## BaLaInS4 in P21/m
r2SCAN+rVV10 results
gap slope with pressure: -92.7 meV/GPa
calculated gap slope with log volume: 3.41 eV
hydrostatic bulk modulus: 36.8 GPa

## monoclinic Ba₂SiSe₂S₃ in Cm, No. 8
DFT-r2SCAN results
hole mass (harmonic mean over directions): 1.150 m_e

## orthorhombic Ca₃Cu₂Au₉ intermetallic in Immm, No. 71
DFT-r2SCAN results
mean Bader charge (Ca): 1.49 e
mean Bader charge (Cu): 0.23 e
mean Bader charge (Au): -0.55 e

## trigonal Mg₃Ni₉GeC₂ in P3̄m1, No. 164
DFT-r2SCAN results
interband ε2 (3 eV): 8.1
interband ε2 (5 eV): 5.6

## monoclinic potassium beryllium indium chloride (KBeInCl₄) in P2₁/m, No. 11
r2SCAN+rVV10 results
band centre from the valence band top (filled shells, Cl 3p): -2.47 eV

## trigonal Ti₂Nb₃Mo₄ intermetallic in P3̄m1, No. 164
DFT-r2SCAN results
interband ε2 (0.5 eV): 144
interband ε2 (0.75 eV): 74
interband ε2 (1 eV): 40
interband ε2 (1.25 eV): 27
interband ε2 (1.5 eV): 28
interband ε2 (2 eV): 26

## trigonal strontium iron ruthenium oxide (SrFeRuO₆) in P312, No. 149
r2SCAN+U results
distance to the next valence band of its spin: 0.46 eV

## monoclinic VSbO₅ in C2/c, No. 15, electrons as charge carriers
HSE06+SOC results
Seebeck coefficient at 900 K (doping 1e+18 per cm³): -662 μV/K
Seebeck coefficient at 900 K (doping 1e+19 per cm³): -464 μV/K
Seebeck coefficient at 900 K (doping 1e+20 per cm³): -269 μV/K
Seebeck coefficient at 900 K (doping 1e+21 per cm³): -100 μV/K

## Au4GaSnSb2 in I4/mmm, (100) surface, 14.0 Å film
DFT (LDA) results
work function: 4.78 eV

## tetragonal cadmium zinc telluride (CdZnTe₂) in P4̄m2, No. 115, point defect Teᵢ, optimal growth conditions for forming the defect
r2SCAN+rVV10 with HSE06 band edges results
formation energy with Fermi level in mid gap: 1.78 eV

## AcPb3 in Pm-3m
DFT-r2SCAN results
calculated band gap: 0.00 eV

## W2O3I4 in C2/m
r2SCAN+D4 results
remark: the magnetic order is undecided
largest atomic moment: 0.07 μB
magnetisation: 0.02 T
size of the spin polarisation at Fermi level: 66 %

## Sr2CuO2Br2 in I4/mmm
r2SCAN+rVV10 results
mean on site force constant (Sr): 109 N/m
mean on site force constant (Cu): 184 N/m
mean on site force constant (O): 129 N/m
mean on site force constant (Br): 58 N/m

## triclinic C₆H₂B₂Cl₂O₄ in P1̄, No. 2, under 2 GPa
DD-RSH-CAM results
calculated band gap: 5.89 eV

## A-type La₂O₃, Sr_La-Zr_La complex
DFT-HSE06 results
remark: the host may rearrange around Sr_La–Zr_La(-1)
transition level above valence band (0/-1): 4.84 eV
transition level below conduction band (0/-1): 0.47 eV
transition level above valence band (-1/-2): 4.98 eV
transition level below conduction band (-1/-2): 0.33 eV

## Ga5Al7O16 in P63/mmc, (0001) surface
DFT-r2SCAN results
surface energy: 0.85 J/m²

## tetragonal B₂AsP in P4̄m2, No. 115, periodic 2/2 multilayer
mBJ results
electron effective mass: 0.35 electron masses

## Fm-3m NaBr(100) on C2/m Y2Si2O7(110)
r2SCAN+rVV10 with HSE06 band edges results
valence offset (film less substrate): 0.646 eV
conduction offset (film less substrate): -0.634 eV

## CaAs2O6 in P-31m
DFT-r2SCAN results
electron mass (in the ab plane): 0.44 m_e
electron mass (along c): 0.67 m_e

## rhombohedral Ge₇Si₃ in R3m, No. 160
HSEsol results
calculated smallest direct gap: 1.269 eV
hole mass (harmonic mean over directions): 0.140 m_e

## monoclinic CaCuP₄O₁₂ in C2/c, No. 15
DFT-r2SCAN results
volume: 12.7 Å³ per atom

## Ag4Br3I in I-42m, neutral Br vacancy (site 1 of 2), 32-atom cell, from the pure elements
DFT-r2SCAN results
formation energy: 2.74 eV

## hexagonal Gd₂O₃, -2.4% biaxial strain parallel to (101̄0)
HISS results
lowest optical phonon at the zone centre (negative if imaginary): 111.7 cm⁻¹

## orthorhombic Bi₂S₃(100) on orthorhombic Sb₂S₃(100)
r2SCAN+rVV10 results
work of separation: 0.516 J/m²
shortest distance across: 3.32 Å
interface dipole: 0.0659 eV